First-principles data

- CeSCl in P21/c, No. 14: r²SCAN+rVV10 net magnetic moment 1.00 μB per formula unit
- Sc2Ti2O7 in C2/m: r²SCAN net magnetic moment 0.00 μB/formula unit